r2SCAN meta-GGA run on intermetallic Pr2Ni2Sn [Immm, #71] finished: EFG Vzz (Ni) = 5.35 ×10²¹ V/m², quadrupole asymmetry parameter for nickel = 0.53, magnitude of e²qQ/h at the Ni site = 21.0 MHz, highest-frequency Ni NQR line = 11.0 MHz, EFG Vzz (Sn) = -3.70 ×10²¹ V/m², quadrupole asymmetry parameter for tin = 0.46
r2SCAN meta-GGA run on Nb4AuSiC2 [P-6m2] finished: imaginary part of the interband dielectric function at 3 eV = 19, imaginary part of the interband dielectric function at 5 eV = 10
r2SCAN meta-GGA run on intermetallic Ta2NbZn [P4/mmm, #123] finished: Ta 5d contribution to N(EF) in states per eV per Ta atom = 0.88, Nb 4d contribution to N(EF) in states per eV per Nb atom = 0.66, Zn 3d contribution to N(EF) in states per eV per Zn atom = 0.019
the study of a defect (r2SCAN, against HSE06's band edges) run on silver zinc indium sulfide Ag2ZnIn2S5 [Cm, #8], substitutional As on the S site finished: E_f(defect) at EF = (EV + EC)/2 for the most favorable chemical potentials = 0.92 eV
r2SCAN+U run on nickel(II) pyrovanadate (Ni2V2O7) [P21/c, #14] finished: conduction-band effective mass = 7.50 m_e
SevenNet-l3i5 (machine-learned potential) run on Ag3GeF7 [R3m, #160], -1.5% uniaxial deformation along [11-20] finished: volume = 13.8 Å³ per atom
HSE06 hybrid DFT run on strontium gallium oxide Sr3Ga2O6 [I4/mmm, #139], antisite Sr on the Ga sublattice finished: trap level Et − Ev (+1/-1) = 0.91 eV, trap depth Ec − Et (+1/-1) = 1.94 eV
r2SCAN meta-GGA run on copper germanide CuGe4 [P3121, #152] finished: density = 6.536 g/cc, average nearest-neighbour interatomic distance = 2.512 Å, a = 6.142 Å, length of lattice vector c = 8.260 Å, average distance from the Cu site to its 8 nearest neighbors = 2.576 Å
r2SCAN with HSE06 band edges run on strontium titanium oxide Sr6TiO8 [Fm-3m, #225], interstitial H finished: trap level Et − Ev (+1/-1) = 3.54 eV, trap depth Ec − Et (+1/-1) = 1.21 eV
r2SCAN meta-GGA run on intermetallic CeHg2 [P6/mmm, #191] finished: cohesive energy per atom = 2.14 eV per atom, density = 11.99 g/cc, spin-orbit-corrected formation energy per atom = -0.582 eV per atom
r2SCAN meta-GGA run on ordered Zr2CoAs0.5P0.5 [Pm, #6] finished: density of states at the Fermi energy = 0.65 per eV per atom
r2SCAN meta-GGA run on Sc8Ge3Te4Se [R-3m] finished: average interband ε₂ between 800 and 2500 nm = 7.2